Computed values

| crystal | space group | theory | remark | result |
|---|---|---|---|---|
| orthorhombic ZrSn$_{15}$O$_{32}$ | Fmmm | B3LYP | - | total magnetic moment 0.00 μB per formula unit |
| orthorhombic Fe$_{10}$Ga$_{5}$Sn | Immm | mBEEF | another spin order may be lower | magnetic moment 25.20 μB/formula unit |
| beta-MnS | - | r2SCAN0 | in its own antiferromagnetic order | magnetic moment per formula unit 0.00 μB |
| cubic Ce$_{6}$Mg$_{23}$Sb | Fm-3m | DFT (r2SCAN) | - | net magnetic moment 2.63 μB per formula unit |
| orthorhombic CeTe$_{3}$ | Cmcm | LAK | in its own antiferromagnetic order | magnetic moment 0.00 μB/formula unit |
| trigonal Fe$_{2}$Ga$_{2}$S$_{5}$ | P-3m1 | hybrid DFT (HSE06) | not the ground state | total spin moment 8.00 μB/formula unit |
| tetragonal PtAu$_{3}$ | I4/mmm | DFT (r2SCAN) | - | total spin moment per formula unit 0.00 μB |
| trigonal Ba$_{2}$CdTl$_{2}$Pb | P3m1 | DFT (r2SCAN) | - | magnetic moment 0.00 μB/formula unit |
| hexagonal Ti$_{4}$SiB$_{6}$ | P-6m2 | DFT (r2SCAN) | - | magnetic moment 0.00 μB/formula unit |
| tetragonal HfPd$_{2}$Au | I4/mmm | DFT (r2SCAN) | - | net magnetic moment 0.00 μB/formula unit |
| trigonal ZnScO$_{2}$ | P3m1 | DFT (r2SCAN) | - | magnetic moment 0.00 μB per formula unit |
| Ge3N4 | I-43d | DFT (r2SCAN) | - | total spin moment per formula unit 0.00 μB |
| monoclinic Ca$_{2}$MnTaO$_{6}$ | P2$_{1}$/m | r2SCAN+U | - | net moment 0.00 μB/formula unit |
| tetragonal MnAgZnIn | P4mm | DFT-PBEsol | doubtful: it relaxed to a cell whose proportions differ from the given one's by over 8%; another spin order may be lower | net magnetic moment 2.79 μB per formula unit |
| orthorhombic Mg$_{15}$Os$_{6}$Sb$_{2}$H$_{36}$ | Imm2 | DFT (r2SCAN) | - | total magnetic moment 0.00 μB per formula unit |
| orthorhombic Y$_{6}$NiAl$_{2}$ | Immm | DFT (r2SCAN) | - | total magnetic moment per formula unit 0.37 μB |